Computed values

HSE06 run on Fe2In3 (P-3m1), -1% biaxial strain in the (0001) plane finished: density of states within about 0.2 eV of the Fermi energy = 0.250 states/eV per atom, spin polarisation in the vicinity of the Fermi level = -10.67 %, maximum spin magnetic moment on a single atom = 2.889 Bohr magnetons, ΔE vs. the undeformed cell = 2.201 meV atom⁻¹, mean in-plane normal stress in the tension-positive convention = -1.778 GPa
PBEsol run on Pd2Sn4Sb(0001) (R-3m), film 9.5 angstroms in thickness finished: density of states within about 0.2 eV of the Fermi energy = 0.464 states/eV per atom
PBEsol run on CoNiZnSn (F-43m) finished: density of states within about 0.2 eV of the Fermi energy = 0.729 states/eV per atom, ⟨vF⟩ = 3.911 10⁵ m/s, spin polarisation in the vicinity of the Fermi level = -26.30 %, isotropic shear modulus μ (Hill approximation) = 28.79 GPa, polycrystalline Young's modulus (Hill) = 81.53 GPa, maximum spin magnetic moment on a single atom = 0.484 Bohr magnetons
PBEsol run on Zn4Si (Im-3m), keeping the Au4Si lattice finished: density of states within about 0.2 eV of the Fermi energy = 0.329 states/eV per atom
HSE06 run on Ta4InSe4S4 (F-43m), (001) surface, 10.4 Å film finished: density of states within about 0.2 eV of the Fermi energy = 0.298 states/eV per atom
r²SCAN+SOC run on MgZnLa2Al2 (Immm) finished: density of states within about 0.2 eV of the Fermi energy = 0.877 states/eV per atom
HSE06 run on Cs2NbBr2I4 (I4/mmm) (remark: doubtful: a missing or small moment may come from starting with too little spin, or none) finished: density of states within about 0.2 eV of the Fermi energy = 0.446 states/eV per atom
mBEEF run on SrLa (P4/nmm), keeping the CaLa lattice finished: density of states within about 0.2 eV of the Fermi energy = 1.006 states/eV per atom
rev-vdW-DF2 run on TiSe2 (P6_3mc), at 1 gigapascals (remark: doubtful: the average over energy may be far from the value at the Fermi level itself, and can even change the other way) finished: density of states within about 0.2 eV of the Fermi energy = 0.354 states/eV per atom
r²SCAN run on Ti4AuZn (P4/mmm), keeping the Ti4NiZn lattice finished: density of states within about 0.2 eV of the Fermi energy = 0.561 states/eV per atom, Drude plasma energy ħω_p averaged over directions = 3.473 eV, in-plane Drude plasma frequency = 3.711 eV, Drude plasma frequency for light polarized along c = 2.939 eV, (ρλ)_avg over directions = 14.98 10⁻¹⁶ Ω m², ρλ figure of merit for basal-plane transport = 13.07 10⁻¹⁶ Ω m²
vdW-DF-C09 run on V2CrS4Se2 (P3m1) finished: density of states within about 0.2 eV of the Fermi energy = 0.473 states/eV per atom, spin polarisation in the vicinity of the Fermi level = -28.96 %, maximum spin magnetic moment on a single atom = 0.690 Bohr magnetons
HSE06 run on Mg2HgSnSe4 (Pmm2) finished: density of states within about 0.2 eV of the Fermi energy = 0.126 states/eV per atom
MN15-L run on Mg2ZrN2 (P-3m1), uniaxial [0001] strain of -2% finished: density of states within about 0.2 eV of the Fermi energy = 0.226 states/eV per atom
PBEsol run on LaMnNP (P4/nmm), (001)-plane biaxial strain: -1.5% finished: density of states within about 0.2 eV of the Fermi energy = 0.411 states/eV per atom, spin polarisation in the vicinity of the Fermi level = -23.80 %, maximum spin magnetic moment on a single atom = 1.569 Bohr magnetons, MAE (positive for easy axis) = 0.121 meV atom⁻¹, Ku = 1.368 MJ/m³, orbital moment m_orb of the most strongly magnetic element = 0.015 Bohr magnetons
vdW-DF3-opt2 run on Nb3V2Cr (Cmmm), (001) in-plane biaxial strain of +3.6%, no out-of-plane cell relaxation finished: density of states within about 0.2 eV of the Fermi energy = 1.554 states/eV per atom
LDA run on rock-salt CdTe (Fm-3m), +0.8% uniaxial strain along [001] finished: density of states within about 0.2 eV of the Fermi energy = 0.508 states/eV per atom, ⟨vF⟩ = 5.685 10⁵ m/s
LDA run on CaPdCuP2 (I-4m2) finished: density of states within about 0.2 eV of the Fermi energy = 0.209 states/eV per atom
BLYP+SOC run on Ti3MoAl2 (P4/mmm), keeping the Ti3MoGa2 lattice finished: density of states within about 0.2 eV of the Fermi energy = 0.665 states/eV per atom
LDA run on TiNb2Ru4Al (R-3m), +2% biaxial strain in the (0001) plane finished: density of states within about 0.2 eV of the Fermi energy = 0.529 states/eV per atom
r²SCAN run on LaZr2Ir2 (I4/mmm), at 3 gigapascals finished: density of states within about 0.2 eV of the Fermi energy = 0.688 states/eV per atom
PBEsol run on YCoIrGe2 (I-4m2) finished: density of states within about 0.2 eV of the Fermi energy = 0.459 states/eV per atom, isotropic shear modulus μ (Hill approximation) = 79.08 GPa, polycrystalline Young's modulus (Hill) = 202.6 GPa, C11 = 239.2 GPa, C12 = 112.9 GPa, C13 = 106.8 GPa
LDA run on TiNbSi3C5 (P3m1) finished: density of states within about 0.2 eV of the Fermi energy = 0.419 states/eV per atom
HSEsol run on MoAl4 (I4/m) finished: density of states within about 0.2 eV of the Fermi energy = 0.380 states/eV per atom
PBEsol run on TiIr (Pm-3m), at 8 GPa finished: density of states within about 0.2 eV of the Fermi energy = 1.651 states/eV per atom
r²SCAN+SOC run on CaAuZn2Sn (I4mm), keeping the CaAuZn2Ge lattice finished: density of states within about 0.2 eV of the Fermi energy = 0.352 states/eV per atom
r²SCAN run on Y3CoTe(110) (P2_1/m), film 10.4 angstroms in thickness finished: density of states within about 0.2 eV of the Fermi energy = 0.912 states/eV per atom
PBEsol run on LuIr (P6_3/mmc), uniaxial [0001] strain of +2.4% finished: density of states within about 0.2 eV of the Fermi energy = 0.922 states/eV per atom, ⟨vF⟩ = 3.470 10⁵ m/s, ΔE vs. the undeformed cell = 3.609 meV atom⁻¹, tension-positive uniaxial stress = 2.052 GPa
LDA run on WMo2Pt (Amm2) finished: density of states within about 0.2 eV of the Fermi energy = 0.831 states/eV per atom
PBEsol+SOC run on ZnMnSn (P4/nmm) (remark: not the ground state) finished: density of states within about 0.2 eV of the Fermi energy = 0.749 states/eV per atom, maximum spin magnetic moment on a single atom = 2.963 Bohr magnetons, maximum absolute local orbital moment = 0.016 Bohr magnetons
HSE06 run on PdCu4 (Immm) finished: density of states within about 0.2 eV of the Fermi energy = 0.228 states/eV per atom
r²SCAN+rVV10 run on Nb2GaC (R-3m) finished: density of states within about 0.2 eV of the Fermi energy = 0.429 states/eV per atom, ⟨vF⟩ = 5.091 10⁵ m/s
rVV10 run on Cu2Te (Cmcm), +2% biaxial strain in the (010) plane, other dimensions held finished: density of states within about 0.2 eV of the Fermi energy = 0.456 states/eV per atom, ΔE vs. the undeformed cell = 3.060 meV atom⁻¹, mean in-plane normal stress in the tension-positive convention = 1.112 GPa